Simulation summary

With r2SCAN with the gap of HSE06, with independent particles, we obtain for InBr (Cmcm, No. 63) a film k at 193 nm of 1.63 and a refractive index n of the film at 193 nm of 1.24. Calculations on SrCu6Ga4 (P-6m2, No. 187) with DFT-r2SCAN yield a Bader partial charge averaged over Sr sites of 1.34 e, a Bader partial charge averaged over Cu sites of -0.19 e and a Bader partial charge averaged over Ga sites of -0.05 e. With DFT-HSE06, we obtain for NbSn2S5Se (P3m1) (-2.25% uniaxial strain along [11-20]) a computed energy band gap of 0.00 eV. Calculations on Cs2TeOF4 (Cmcm, No. 63) with DFT-r2SCAN yield an electron–LO-phonon coupling constant α_e of 10.3 and an averaged LO-phonon energy E_LO of 28 meV. Calculations on NiCuZn2 (Fm-3m, No. 225) with DFT-r2SCAN yield a heat of formation of -0.17 eV/atom. Calculations on Cs2LiGaAs2 (Ibam, No. 72) with r2SCAN+rVV10 yield an electron DOS mass m_de of 1.5 m0, a N_c at 300 K of 4.7e+19 per cm³, a gap to the next-higher conduction band of 0.06 eV, an effective mass (holes) of 0.97 m0, a m_dh* of 1.5 m0 and a N_v at 300 K of 4.7e+19 per cm³. Calculations on ZnZr2N3 (R3m, No. 160) with DFT-r2SCAN yield a compression modulus of 209 GPa. Calculations on K2MnZr2S6 (C2/m, No. 12) with r2SCAN+rVV10 yield a heat of formation of -1.67 eV/atom. With SevenNet-l3i5 (machine-learned potential), we obtain for Pb4Zn2S3Se3 (C2/m) a heat of formation of -0.49 eV/atom. With DFT-r2SCAN, we obtain for BaSrPd (Imma, No. 74) a principal EFG component V_zz at the Ba site of -6.08 ×10²¹ V/m², a (V_xx − V_yy)/V_zz at the Ba site of 0.56, a magnitude of the Ba quadrupole coupling constant of 34.7 MHz, a highest zero-field quadrupole resonance frequency of the Ba nuclei of 18.2 MHz, a principal EFG component V_zz at the Sr site of 5.83 ×10²¹ V/m² and a (V_xx − V_yy)/V_zz at the Sr site of 0.83. Calculations on NbIrIn (P-62m, No. 189) with DFT-PBEsol yield a density of states within about 0.2 eV of the Fermi energy of 0.433 states/eV per atom, an arithmetic mean of the Voigt and Reuss shear moduli of 92.00 GPa, a Hill-averaged Young's modulus of 240.7 GPa, an elastic stiffness constant C11 of 354.2 GPa, an elastic stiffness constant C12 of 181.8 GPa and an elastic stiffness constant C13 of 123.7 GPa. With r2SCAN+rVV10, we obtain for La4InBiN (Cmcm, No. 63) a N_5d(E_F) of La in states/(eV·La atom) of 0.97, a N_4f(E_F) of La in states/(eV·La atom) of 0.098, a N_5s(E_F) of In in states/(eV·In atom) of 0.018, a N_5p(E_F) of In in states/(eV·In atom) of 0.43, a N_6s(E_F) of Bi in states/(eV·Bi atom) of 0.005 and a N_6p(E_F) of Bi in states/(eV·Bi atom) of 0.076. Calculations on Rh6Ga5Al (Immm, No. 71) with DFT-r2SCAN yield a compression modulus of 212 GPa. Calculations on P_Si in wurtz-stannite Cu2CdSiS4 with r2SCAN with HSE06 band edges (remark: further charges may be stable) yield a full width at half maximum of the emission band at 300 K for hole capture at charge -1 of 0.43 eV. Calculations on MgMn5I12 (C2/m, No. 12) with r2SCAN+U+rVV10 yield a hull distance of 0.0 meV/atom, a density of 4.94 g cm⁻³ and a SOC-corrected formation energy of -0.892 eV/atom. Experiment gives V (bcc, Im-3m) a density of 6.1 g/cm³. With DFT-r2SCAN, we obtain for hexagonal close-packed V a density of 6.185 g cm⁻³, a mean NN distance of 2.600 Å, a lattice parameter a of 2.600 Å, a c-axis length of 4.673 Å and a minimum nearest-neighbour distance for V of 2.600 Å.